Ba1 O6 Sb1 Ta1 (space group F-43m, no. 216)
functional: DFT (PBE)
unit cell volume: 515.3 Å³
number of atoms in the cell: 36